DFT results

We ran PBE+D3(BJ) on α-quartz SiO2 ((0001) biaxial strain, ε = +0.75%) (remark: doubtful) and found that its hole mass (harmonic mean over directions) is 3.034 m_e. When ZnSe (zinc selenide) (-1% strain applied along the [001] axis) is calculated with WC, the hole mass (harmonic mean over directions) is 0.209 m_e, the energy relative to the unstrained cell is 0.451 meV/atom and the uniaxial stress, positive in tension is -0.547 GPa. In experiments on unstrained ZnSe (zincblende, F-43m), the hole mass is 0.6 m_e. We ran vdW-DF-cx on Ag3Cu5O4 (Cm) (-1.5% biaxial strain in the (001) plane) (remark: doubtful: the gap is so narrow that the bands may be inverted) and found that its hole mass (harmonic mean over directions) is 0.536 m_e. When rock salt ZnO (Fm-3m) (at a pressure of 12 GPa) is calculated with r²SCAN, the hole mass (harmonic mean over directions) is 0.760 m_e. Experimentally, ZnO (P63mc) at ambient pressure has a hole mass of 0.59 m_e (overall value). When Cs6 F2 S1 Te1 (Fm-3m) is calculated with r²SCAN+D4, the hole mass (harmonic mean over directions) is 1.099 m_e, the shear modulus (Hill average) is 10.56 GPa, the Young's modulus (Hill average) is 26.90 GPa and the highest zone-centre vibration of the computed cell is 225.8 cm⁻¹. We ran PBEsol on As2 C1 Sr1 (R-3m) and found that its hole mass (harmonic mean over directions) is 0.181 m_e, its elastic constant C11 is 28.45 GPa, its elastic constant C12 is 23.83 GPa, its elastic constant C13 is 22.04 GPa and its elastic constant C33 is 41.73 GPa. We ran r²SCAN on rhombohedral Al4C3 and found that its hole mass (harmonic mean over directions) is 0.740 m_e. We ran PBE on Al1 B1 N2 (R-3m) (remark: doubtful) and found that its hole mass (harmonic mean over directions) is 0.659 m_e. We ran mBJ+SOC on Pb4SSeTe2 (Pmm2) (+1.6% biaxial strain in the (010) plane) and found that its hole mass (harmonic mean over directions) is 0.115 m_e. When MgHgS2 (magnesium mercury sulfide) (P-4m2) is calculated with PBEsol, the hole mass (harmonic mean over directions) is 0.343 m_e, the shear modulus (Hill average) is 16.69 GPa, the Young's modulus (Hill average) is 45.74 GPa, the elastic constant C11 is 90.07 GPa and the elastic constant C12 is 38.80 GPa. When C4 Hf1 Si3 (P3m1) (at a pressure of 15 GPa) is calculated with r²SCAN, the hole mass (harmonic mean over directions) is 2.401 m_e. We ran GLLB-SC on Pb4Zr2Sb2O13 (Imm2) (at 3 GPa) (remark: doubtful) and found that its hole mass (harmonic mean over directions) is 1.228 m_e. We ran rev-vdW-DF2 on ZrBr4 (zirconium bromide) (P2/c) (remark: doubtful) and found that its hole mass (harmonic mean over directions) is 1.127 m_e. When NaNO2 (Imm2) (-0.8% uniaxial strain along [010]) is calculated with PBE (remark: doubtful), the hole mass (harmonic mean over directions) is 4.934 m_e. We ran GLLB-SC on ZrSnS4 (zirconium tin sulfide) (I-4) (remark: doubtful) and found that its hole mass (harmonic mean over directions) is 1.192 m_e. We ran revPBE on O3-NaRhO2 (remark: doubtful) and found that its hole mass (harmonic mean over directions) is 6.335 m_e. We ran PBE on fluorite-type HgF2 (at a pressure of 1.5 GPa) and found that its hole mass (harmonic mean over directions) is 2.745 m_e. We ran LDA on 2H-MoTe2 (P63/mmc) and found that its hole mass (harmonic mean over directions) is 1.530 m_e. When K4BrCl3 (Pm-3m) is calculated with PBE, the hole mass (harmonic mean over directions) is 1.642 m_e and the energy of mixing from KCl and KBr in the Fm-3m structure is 7.315 meV/atom. When LuSiGeNbO8 (I-4m2) is calculated with LDA (remark: doubtful), the hole mass (harmonic mean over directions) is 2.451 m_e. When layered LiCoO2 (R-3m) is calculated with r²SCAN, the hole mass (harmonic mean over directions) is 3.880 m_e. When HgZn3Se2Te2 (Pmm2) (+1.5% uniaxial strain along [100]) is calculated with WC, the hole mass (harmonic mean over directions) is 0.097 m_e. When LuAlN2 (lutetium aluminum nitride) (I41/amd) is calculated with LAK, the hole mass (harmonic mean over directions) is 0.419 m_e. When O10 P2 Ta1 V1 (Cm) is calculated with PBE+U, the hole mass (harmonic mean over directions) is 2.635 m_e and the energy of mixing from VPO5 and TaPO5 in the C2/m structure is 9.464 meV/atom. When HfZr3O8 (P-42m) is calculated with PBEsol (remark: doubtful), the hole mass (harmonic mean over directions) is 1.557 m_e. When cubic Pb2MgWO6 (cell parameters taken from Ba2MgWO6) is calculated with PBEsol (remark: doubtful), the hole mass (harmonic mean over directions) is 0.766 m_e. We ran r²SCAN on rock-salt MgSe (Fm-3m) (-1.5% uniaxial strain along [110]) and found that its hole mass (harmonic mean over directions) is 0.400 m_e, its energy relative to the unstrained cell is 1.735 meV/atom and its uniaxial stress, positive in tension is -1.814 GPa. We ran r²SCAN on Ge1 O4 Pb1 Rb2 (C2) (remark: doubtful) and found that its hole mass (harmonic mean over directions) is 3.367 m_e. When wurtzite MgS is calculated with SCAN, the hole mass (harmonic mean over directions) is 0.709 m_e. We ran AM05 on matlockite-type BaFCl (P4/nmm) and found that its hole mass (harmonic mean over directions) is 1.476 m_e. We ran PBE on InAlP2 (indium aluminum phosphide) (P3m1) and found that its hole mass (harmonic mean over directions) is 0.290 m_e. We ran PBEsol on CaO (calcium oxide) (+0.8% strain applied along the [111] axis) and found that its hole mass (harmonic mean over directions) is 0.817 m_e, its energy relative to the unstrained cell is 0.449 meV/atom and its uniaxial stress, positive in tension is 1.523 GPa.